Simulation summary

| Compound | Symmetry | System | Functional | Remark | Result |
|---|---|---|---|---|---|
| Co(H₂SeO₃)₂Cl₂·2H₂O | P2₁/c | - | hybrid DFT (HSE06) | - | max abs(m) in Co atomic spheres 2.62 Bohr magnetons |
| HfRh₃Ge₂ | P6₃/mmc | - | DFT (r2SCAN) | metallic, and in good metals electrons carry most of the heat | B/G ratio 2.72; P-wave velocity V_P 5.17 km/s; transverse elastic wave velocity v_t 2.57 km/s; Debye velocity 2.88 km/s; T_D 347 K; glass limit of κ_lat 0.94 W/mK |
| Y₂ZrCu₄Si₄ | Immm | - | DFT (r2SCAN) | - | plasma frequency 3.13 eV; r.m.s. Fermi speed 4.27 ×10⁵ m/s; λ × ρ_0 24.8 ×10⁻¹⁶ Ω m²; plasma frequency along the direction where it is lowest 2.80 eV; maximum plasma frequency 3.41 eV; electrical resistivity times electron mean free path (ρ·λ) for transport along the best axis 23.3 ×10⁻¹⁶ Ω m² |
| CoIrSe₃(001) surface | P2₁/c | NSP calculation | r2SCAN+rVV10 | - | surface ionization energy 4.84 eV |